When AlBP$_{2}$ (space group P-4m2) is calculated with GGA-PBE, the volume of the conventional unit cell is 64.07 Å³ and the number of atoms in the cell is 4.